* Mo₃VS₈ in P6₃/mmc: rVV10 cell volume (Z = 2) 438.3 Å³, volume per atom 18.26 Å³
* FeCo₄Ir in P4/mmm: DFT-r2SCAN cell volume 70.92 Å³, number of formula units Z 1